## rhombohedral Al2Sn3F12 in R3c
DFT (r2SCAN) results
volume of the unit cell (hexagonal axes, 204 atoms): 3089 Å³
volume per atom: 15.14 Å³